DFT results

Calculations on Li2O4PdZn in P2/m with vdW-DF yield a cell volume V of 81.03 Å³ and a number of formula units Z of 1.

Calculations on Ga4MnNi in P4/mmm with DFT-PBEsol yield a cell volume V of 85.97 Å³ and a number of formula units Z of 1.

Calculations on Bi2S2Se in R3m with PBEsol+D3(BJ) yield a cell volume V (hexagonal axes) of 373.9 Å³ and a number of formula units Z of 3.

Calculations on alpha-germanium with PET-OMAD-S (machine-learned potential) yield a cell volume V of 182.4 Å³ and a number of atoms in the cell of 8.

With DFT-r2SCAN, we obtain for C5Mn12Ti12 in F-43m a cell volume V (Z = 4) of 1542 Å³.

Calculations on Hf2Pt3 in Cmcm with PET-MAD-S 1.6 (machine-learned potential) yield a cell volume V of 351.5 Å³ and a number of atoms in the cell of 20.

With PET-OMAD-S (machine-learned potential), we obtain for Cu2HgS2SeSiTe in Cm a cell volume V of 345.2 Å³, a number of atoms in the cell of 16 and a volume per atom of 21.57 Å³.

With MS2, we obtain for potassium hexafluoronickelate(IV) (K2NiF6) in Fm-3m a cell volume V of 526.7 Å³ and a number of atoms in the cell of 36.

Calculations on Ga2La3Ni4 in C2/m with DFT-r2SCAN yield a cell volume V of 351.8 Å³, a number of atoms in the cell of 18 and a volume per atom of 19.55 Å³.

With SOGGA11, we obtain for AlC2Mo4Zn in P-6m2 a cell volume V of 107.8 Å³ and a number of formula units Z of 1.

With WC, we obtain for GaIn3Se2Te2 in F222 a cell volume V of 910.2 Å³ and a number of formula units Z of 4.

Calculations on ClI2Li3 in Imm2 with DFT-PBEsol yield a cell volume V (12 atoms) of 329.0 Å³.

Calculations on tetragonal rutile tin dioxide with PET-MAD-S 1.6 (machine-learned potential) yield a cell volume V of 72.50 Å³ and a number of atoms in the cell of 6.

With r2SCAN0, we obtain for Cu3K3S7Th2 in Cmcm a cell volume V of 1423 Å³, a number of atoms in the cell of 60 and a volume per atom of 23.71 Å³.

Calculations on ordered Sr0.5Ca0.5PbO3 in R3 with DFT-HSE06 yield a cell volume V (hexagonal axes) of 450.3 Å³, a number of atoms in the cell of 30 and a volume per atom of 15.01 Å³.

Calculations on Mg2Sc2O5 in Cm with DFT-r2SCAN yield a cell volume V (Z = 16) of 1629 Å³ and a volume per atom of 11.31 Å³.

With Stillinger-Weber (force field), we obtain for Cd2HgSTe2 in P3m1 a cell volume V of 184.0 Å³ and a number of formula units Z of 1.

With DFT-r2SCAN, we obtain for Al4Co8MoNb3 in Pm-3m a cell volume V of 207.2 Å³ and a number of formula units Z of 1.

Calculations on SSb2Sr4 in I4/mmm with DFT-r2SCAN yield a cell volume V (Z = 2) of 519.0 Å³.

Calculations on Ti4Nb5 in P-3m1 with PET-MAD-S 1.6 (machine-learned potential) yield a cell volume V (Z = 1) of 158.6 Å³.

Calculations on In7As2Bi5 in R3m with DFT-r2SCAN yield a cell volume V (hexagonal axes) of 1493 Å³ and a number of atoms in the cell of 42.

Calculations on BrFI2 in C2/m with HSE06+D3(BJ) yield a cell volume V (16 atoms) of 521.9 Å³.

With PBEsol+D3, we obtain for zinc-blende mercury selenide a cell volume V (Z = 4) of 223.8 Å³.

Calculations on Al3Pd2Y in P6/mmm with r2SCAN+D3(BJ) yield a cell volume V of 103.0 Å³ and a number of atoms in the cell of 6.

Calculations on PtS4W in P2/m with DFT (LDA) yield a cell volume V (Z = 1) of 104.6 Å³ and a volume per atom of 17.44 Å³.

With DFT-r2SCAN, we obtain for Ag8Co in I4/mmm a cell volume V of 302.5 Å³ and a number of formula units Z of 2.

Calculations on CoF6Pt in R-3 with vdW-DF-C09 yield a cell volume V (hexagonal axes) of 279.1 Å³ and a number of atoms in the cell of 24.

Calculations on NaS3Y2 in Immm with DFT-r2SCAN yield a cell volume V of 258.7 Å³ and a number of atoms in the cell of 12.

Calculations on AsC6F9Sb2 in Pm with r2SCAN+rVV10 yield a cell volume V of 247.9 Å³ and a number of atoms in the cell of 18.

With DFT-PBEsol, we obtain for AgAlSnTe4 in I-4 a cell volume V (Z = 2) of 449.5 Å³.

With PET-OMat-S (machine-learned potential), we obtain for Al6IrNi4Rh in I4mm a cell volume V of 304.2 Å³ and a number of formula units Z of 2.

With r2SCAN+rVV10, we obtain for BaPd2Si in R-3m a cell volume V (hexagonal axes) of 267.4 Å³ and a number of formula units Z of 3.